## NiSbS₄ [P2/m]
PBE results
remark: doubtful: it relaxed to a cell whose proportions differ from the given one's by over 8%
cell volume V: 125.5 Å³
number of atoms in the cell: 6
volume per atom: 20.92 Å³

## MgGa₂Si₂ [I4/mmm]
PBEsol results
unit cell volume: 183.9 Å³
number of formula units Z: 2